At the r²SCAN level, GeIr₂Li₆ (No. 166) shows a spectral extent of optical hyperbolicity of 0.48 eV and an average interband ε₂ between 800 and 2500 nm of 13.
According to r²SCAN, BiP₂Zr₅ (No. 140) has a spectral extent of optical hyperbolicity of 0.00 eV and an average interband ε₂ between 800 and 2500 nm of 40.
At the r²SCAN level, CNb₂S MAX phase shows a spectral extent of optical hyperbolicity of 0.00 eV and an average interband ε₂ between 800 and 2500 nm of 47.
At the r²SCAN level, Cu₂Ga₂In (No. 194) shows a spectral extent of optical hyperbolicity of 0.00 eV and an average interband ε₂ between 800 and 2500 nm of 46.
According to r²SCAN, CuPbSm (No. 194) has a spectral extent of optical hyperbolicity of 0.01 eV and an average interband ε₂ between 800 and 2500 nm of 29.
At the r²SCAN level, BiNiSb (No. 31) shows a spectral extent of optical hyperbolicity of 0.00 eV and an average interband ε₂ between 800 and 2500 nm of 37.
At the r²SCAN level, MgNiRh4Al2 (P4/mmm) shows a spectral extent of optical hyperbolicity of 0.00 eV and an average interband ε₂ between 800 and 2500 nm of 33.
At the r²SCAN level, Ag₂Ca₅Rh₂ (No. 64) shows a spectral extent of optical hyperbolicity of 0.00 eV and an average interband ε₂ between 800 and 2500 nm of 36.